{"compound": "half-Heusler TiIrAs", "space_group": "F-43m", "method": "MS2", "unit cell volume (Z = 4) [Å³]": 203.0}
{"compound": "Ga3AlAs4", "space_group": "Cm", "method": "GGA-PBEsol", "unit cell volume (16 atoms) [Å³]": 363.3}
{"compound": "HfO2", "space_group": "Pbca", "method": "r²SCAN", "unit cell volume [Å³]": 273.4, "number of formula units Z": 8, "volume per atom [Å³]": 11.39}
{"compound": "TaMn2Ga", "space_group": "Fm-3m", "method": "r2SCAN+rVV10", "unit cell volume (Z = 4) [Å³]": 229.2, "volume per atom [Å³]": 14.33}
{"compound": "WMo5Al2", "space_group": "P-4m2", "method": "PET-OMat-S (machine-learned potential)", "unit cell volume [Å³]": 122.6, "number of formula units Z": 1}
{"compound": "Au2Bi2PNCl2", "space_group": "R3m", "method": "vdW-DF-C09", "unit cell volume (hexagonal axes, Z = 3) [Å³]": 552.3, "volume per atom [Å³]": 23.01}
{"compound": "BaY2Mg2C3", "space_group": "P4/mmm", "method": "r²SCAN", "unit cell volume [Å³]": 334.4, "number of formula units Z": 2}
{"compound": "SrPdAuSi2", "space_group": "F222", "method": "GGA-PBEsol", "unit cell volume [Å³]": 373.3, "number of atoms in the cell": 20}
{"compound": "Ca2AlGe3", "space_group": "Pnma", "method": "r²SCAN", "unit cell volume (Z = 4) [Å³]": 548.4}
{"compound": "Pb2DyTaO6", "space_group": "Imm2", "method": "r²SCAN", "unit cell volume (Z = 4) [Å³]": 630.8}
{"compound": "NiSn2", "space_group": "I4/mcm", "method": "r²SCAN", "unit cell volume (12 atoms) [Å³]": 225.8, "volume per atom [Å³]": 18.81}
{"compound": "Ag2PdO2", "space_group": "Immm", "method": "GGA-PBEsol", "unit cell volume [Å³]": 129.1, "number of formula units Z": 2}
{"compound": "HfTiNiSi3", "space_group": "Pm", "method": "GGA-PBEsol", "unit cell volume [Å³]": 87.38, "number of formula units Z": 1}
{"compound": "TaRu4Au", "space_group": "F-43m", "method": "TM", "unit cell volume (24 atoms) [Å³]": 366.3}
{"compound": "Rb3CrO3F3", "space_group": "R3", "method": "HSE", "unit cell volume (hexagonal axes, Z = 3) [Å³]": 549.0}
{"compound": "KCrCl3", "space_group": "P212121", "method": "r2SCAN+U", "unit cell volume [Å³]": 494.8, "number of atoms in the cell": 20}
{"compound": "ZrTaC2", "space_group": "P4/mmm", "method": "LAK", "unit cell volume (4 atoms) [Å³]": 48.90, "volume per atom [Å³]": 12.23}
{"compound": "Mg2Ir2B", "space_group": "P4/mbm", "method": "r²SCAN", "unit cell volume [Å³]": 142.8, "number of formula units Z": 2, "volume per atom [Å³]": 14.28}
{"compound": "K2HgSiTe4", "space_group": "I-42m", "method": "r2SCAN+rVV10", "unit cell volume (Z = 2) [Å³]": 520.2, "volume per atom [Å³]": 32.51}
{"compound": "CsRb3Au2Bi2", "space_group": "Pm", "method": "MACE-MPA-0+D3(BJ) (machine-learned potential)", "unit cell volume [Å³]": 313.0, "number of formula units Z": 1}
{"compound": "Ac4RhPtBr2", "space_group": "P2/m", "method": "r2SCAN+rVV10", "unit cell volume (8 atoms) [Å³]": 268.2, "volume per atom [Å³]": 33.53}
{"compound": "FrNaHgS2", "space_group": "I-4m2", "method": "GGA-PBEsol", "unit cell volume [Å³]": 275.9, "number of formula units Z": 2}
{"compound": "W2Cr3Si", "space_group": "R-3m", "method": "r²SCAN", "unit cell volume (hexagonal axes, Z = 3) [Å³]": 231.7}
{"compound": "Hf2PdAu", "space_group": "Fm-3m", "method": "HSE12s", "unit cell volume [Å³]": 303.7, "number of atoms in the cell": 16}
{"compound": "YLuAsBi", "space_group": "R3m", "method": "GGA-PBE", "unit cell volume (hexagonal axes, 12 atoms) [Å³]": 326.3}
{"compound": "CrS", "space_group": "P63/mmc", "method": "r²SCAN", "unit cell volume [Å³]": 63.84, "number of atoms in the cell": 4}
{"compound": "Zr3HfO8", "space_group": "Pmm2", "method": "MACE-MPA-0 (machine-learned potential)", "unit cell volume [Å³]": 139.8, "number of formula units Z": 1, "volume per atom [Å³]": 11.65}
{"compound": "TiAu3", "space_group": "I4/mmm", "method": "EAM (force field)", "remark": "doubtful: it relaxed to a cell whose proportions differ from the given one's by over 8%", "unit cell volume [Å³]": 140.1, "number of formula units Z": 2, "volume per atom [Å³]": 17.51}
{"compound": "DyWB4", "space_group": "Pbam", "method": "r²SCAN", "unit cell volume (Z = 4) [Å³]": 253.4}
{"compound": "BaGe2Te3", "space_group": "P-3m1", "method": "GGA-PBEsol", "unit cell volume (12 atoms) [Å³]": 368.1}
{"compound": "TaRhGe", "space_group": "Pnma", "method": "r²SCAN", "unit cell volume [Å³]": 182.8, "number of atoms in the cell": 12}
{"compound": "marcasite FeTe2", "space_group": "Pnnm", "method": "optB88-vdW", "unit cell volume [Å³]": 129.6, "number of atoms in the cell": 6}